First-principles data

## FePdPt (#65)
r2SCAN with spin-orbit coupling, self-consistent results
self-consistent anisotropy constant K in r2SCAN: 3.11 MJ/m³
self-consistent anisotropy energy per magnetic atom in r2SCAN: 0.831 meV